DFT results

Task: estimate the r2SCAN+rVV10 result for copper indium sulfide (103) with a silver zinc tin sulfide (103) overlayer.
Answer: work of separation per unit area 1.43 J/m², minimum distance across the interface d_min 2.36 Å and interfacial dipole -0.515 eV

Task: estimate the r2SCANh result for filled skutterudite CeRu₄P₁₂ (at the r2SCAN geometry).
Answer: computed bandgap energy 0.53 eV
Experimentally, it has an optical gap of 0.2 eV (filled skutterudite, optical).

Q: What does r2SCAN+rVV10 give for CsLuGeS₃ (P2₁/m)?
A: The computed bandgap energy is 1.38 eV.

Task: estimate the r2SCAN+rVV10 result for Pt3Sn(111) on LiGaO2(010) (β-NaFeO2 structure).
Answer: interfacial spacing d 2.31 Å

Task: estimate the r2SCAN+rVV10 result for Y₃TaO₇(110) with a titanium(0001) overlayer, coincidence cell 2 (remark: this method failed a lab check: work of separation).
Answer: work of separation per unit area 2.62 J/m²

Q: What does r2SCAN give for NbPd4Cu2 (P1)?
A: The density of states at the Fermi level is 0.50 per eV per atom.

Task: estimate the r2SCAN+U shifted to the HSE06 gap result for 6H-B Ba₃NiSb₂O₉.
Answer: static refractive index n(0) 2.01, ion-clamped dielectric constant 4.05, index of refraction at 589 nm 2.07, zero-frequency electronic birefringence Δn(0) 0.035, Δn(589 nm) 0.044 and optical absorption edge at 1 μm⁻¹ (direct transitions only) 3.07 eV

Q: What does r2SCAN give for CrMn₂SnN (P4/mmm)?
A: The shortest Mn–N distance is 2.05 Å, the shortest Cr–N distance is 2.07 Å and the shortest Cr–Sn distance is 2.90 Å.

Task: estimate the r2SCAN+rVV10 result for Rb₃TaS₄ (Pnma).
Answer: single-crystal elastic constant C11 38.0 GPa, single-crystal elastic constant C12 16.1 GPa, single-crystal elastic constant C13 11.3 GPa, single-crystal elastic constant C22 27.6 GPa, single-crystal elastic constant C23 14.4 GPa and single-crystal elastic constant C33 32.8 GPa

Task: estimate the r2SCAN result for MgFeZn (Imma).
Answer: highest spin moment in any atom-centred sphere 2.74 μ_B and total energy of the lowest non-AM ordering minus that of the lowest AM ordering -174 meV per magnetic atom

Task: estimate the PBEsol result for Si₅C₂Ge₃ (R3m).
Answer: average DOS within approximately ±0.2 eV of the Fermi level 0.152 states/eV per atom

Q: What does r2SCAN give for ZnTiO3 (P-1)?
A: The mean Zn Bader volume is 10.5 Å³, the mean Ti Bader volume is 7.8 Å³ and the mean O Bader volume is 16.7 Å³.

Q: What does r2SCAN+rVV10 give for WRu₂Ni (P4/mmm)?
A: The cell volume per atom is 13.2 Å³ per atom.

Q: What does r2SCAN give for Pt₃BBi (C2/m)?
A: The average interband ε₂ between 800 and 2500 nm is 44.

Q: What does r2SCAN give for Mg₄GaSn (C2/m)?
A: The 400–700 nm absorption cross section per volume of a sphere in water in the small-particle limit is 6.4 μm²/μm³ and the 700–1350 nm absorption cross section per volume of a sphere in water in the small-particle limit is 2.9 μm²/μm³.

Q: What does HSE06 give for the (010) surface of CsHg2GaSe4 (I222) (12.4 Å film)?
A: The computed bandgap energy is 2.56 eV.